Computed values

Compound & Space group & Theory & Result \\
\hline
(NH4)2TiF5 & Pnma & r2SCAN+U+rVV10 & N_v at 300 K 9.1e+20 cm⁻³; VB1–VB2 splitting in the spin channel of the VBM 0.00 eV \\
K2In2RuO6 & C2/m & r2SCAN & N_v at 300 K 2.5e+20 cm⁻³; VB1–VB2 splitting in the spin channel of the VBM 1.81 eV; absolute energy difference between the majority- and minority-spin VBMs 0.69 eV \\
Ni(SO4)2 & R3 & r2SCAN+U & N_v at 300 K 1.2e+21 cm⁻³; VB1–VB2 splitting in the spin channel of the VBM 0.00 eV; absolute energy difference between the majority- and minority-spin VBMs 0.16 eV \\
Cd2PaVO6 & R3 & r2SCAN & N_v at 300 K 2.6e+20 cm⁻³; VB1–VB2 splitting in the spin channel of the VBM 0.14 eV; absolute energy difference between the majority- and minority-spin VBMs 2.48 eV \\
Na2PbVCl6 & R3 & r2SCAN+U+rVV10 & N_v at 300 K 5.5e+20 cm⁻³; VB1–VB2 splitting in the spin channel of the VBM 0.02 eV; absolute energy difference between the majority- and minority-spin VBMs 1.73 eV \\
KVCl5 & Imm2 & r2SCAN+U+rVV10 & N_v at 300 K 5.6e+20 cm⁻³; VB1–VB2 splitting in the spin channel of the VBM 0.31 eV; absolute energy difference between the majority- and minority-spin VBMs 0.39 eV \\
AgPdF6 & Cc & r2SCAN & N_v at 300 K 8.3e+20 cm⁻³; VB1–VB2 splitting in the spin channel of the VBM 0.00 eV; absolute energy difference between the majority- and minority-spin VBMs 0.14 eV \\